r2SCAN run on Sr3MgPtO6 (space group R-3c), 300 K finished: heat-carrier mean free path (median) = 28 nm, median group velocity of heat-carrying phonons = 3.0 km s⁻¹, median phonon lifetime (heat-carrying modes) = 7.2 ps
r²SCAN+rVV10 run on Ba2InGaSe5 (space group Cmc21), 300 K finished: heat-carrier mean free path (median) = 7.2 nm, median group velocity of heat-carrying phonons = 1.6 km s⁻¹, median phonon lifetime (heat-carrying modes) = 4.6 ps
r²SCAN+rVV10 run on MnTeSe4 (space group C2/m), 600 K finished: heat-carrier mean free path (median) = 14 nm, median group velocity of heat-carrying phonons = 2.0 km s⁻¹, median phonon lifetime (heat-carrying modes) = 5.6 ps
r²SCAN+rVV10 run on YPSe3S (space group P-1), 300 K finished: heat-carrier mean free path (median) = 13 nm, median group velocity of heat-carrying phonons = 1.8 km s⁻¹, median phonon lifetime (heat-carrying modes) = 7.1 ps
r²SCAN+U run on Mn2TiO6 (space group P-31m), 600 K finished: heat-carrier mean free path (median) = 14 nm, median group velocity of heat-carrying phonons = 4.5 km s⁻¹, median phonon lifetime (heat-carrying modes) = 2.7 ps
r²SCAN+rVV10 run on ordered MoSe1.5S0.5 (space group P3m1), 300 K finished: heat-carrier mean free path (median) = 130 nm, median group velocity of heat-carrying phonons = 3.0 km s⁻¹, median phonon lifetime (heat-carrying modes) = 32 ps
r2SCAN run on ordered Hf0.875Zr0.125O2 (space group P1), 600 K finished: heat-carrier mean free path (median) = 24 nm, median group velocity of heat-carrying phonons = 3.0 km s⁻¹, median phonon lifetime (heat-carrying modes) = 6.8 ps
r2SCAN run on AlN (space group R3m), at 600 K finished: heat-carrier mean free path (median) = 53 nm, median group velocity of heat-carrying phonons = 5.8 km s⁻¹, median phonon lifetime (heat-carrying modes) = 8.8 ps